Computed values

We ran optPBE-vdW on Ni3AuC (space group R-3m) (remark: another spin order may be lower) and found that its total magnetic moment is 0.59 μB/formula unit.
We ran r²SCAN on Al2RuFeO6 (space group C2/m) (remark: another spin order may be lower) and found that its total magnetic moment is 6.57 μB/formula unit.
We ran r²SCAN on Cr₃Re₂C₄ (space group R3m) and found that its total magnetic moment is 0.00 μB/formula unit.
When Li₁₁Pt₂Au₂ (space group P4/mmm) is calculated with r²SCAN, the total magnetic moment is 0.00 μB/formula unit.
We ran HSEsol on HfVSe₄ (space group Cmmm) (remark: another spin order may be lower) and found that its total magnetic moment is 1.26 μB/formula unit.
When MnPt (space group I4₁/amd) is calculated with r²SCAN, the total magnetic moment is 0.00 μB/formula unit.
We ran r²SCAN on Pt₃Ni₂Al (space group Cmmm) (remark: another spin order may be lower) and found that its total magnetic moment is 2.11 μB/formula unit.
We ran GGA-PBE on ErPdGe (space group P6̄2m) (remark: 4f moments left out) and found that its total magnetic moment is 0.00 μB/formula unit.
When RbBiF₆ (space group R3̄m) is calculated with GGA-PBE, the total magnetic moment is 0.00 μB/formula unit.
When Ba₁₆Ni₁₅MnO₃₂ (space group P2/m) is calculated with r2SCAN+U (remark: the magnetic order is undecided), the total magnetic moment is 3.00 μB/formula unit.
We ran GGA-PBEsol on NiCo₂HfO₆ (space group R3) (remark: doubtful; another spin order may be lower) and found that its total magnetic moment is 2.0 μB/formula unit.
When Ni₂Ir (space group Immm) is calculated with r2SCAN+rVV10, the total magnetic moment is 2.39 μB/formula unit.
We ran r2SCAN+rVV10 on CsPrTeCl2 (space group Pnma) (remark: 4f moments left out) and found that its total magnetic moment is 0.00 μB/formula unit.
We ran r2SCAN+rVV10 on BaCuScTe3 (space group Cmcm) and found that its total magnetic moment is 0.00 μB/formula unit.
We ran r2SCAN+rVV10 on TlAlCl₄ (space group I4₁/a) and found that its total magnetic moment is 0.00 μB/formula unit.
We ran GGA-PBEsol on RhCu₂ (space group Fd3̄m) (remark: another spin order may be lower) and found that its total magnetic moment is 0.54 μB/formula unit.